Crystal & Space group & Theory & Holes' conductivity mass on HSE06's bands [mₑ] \\
\hline
beryllium tin phosphide BeSnP2 & I-42d & a thermal average over PBEsol's bands (fitted to HSE06's, with spin-orbit coupling) & 0.409 \\